{"formula": "VCu2CsO4", "sg": "I-42d", "xc": "r2SCAN+U", "volume of the conventional unit cell (32 atoms) [Å³]": 616.0, "volume per atom [Å³]": 19.25}
{"formula": "Ca4Sb2Te", "sg": "I-42d", "xc": "r²SCAN", "volume of the conventional unit cell [Å³]": 852.6, "number of atoms in the cell": 28}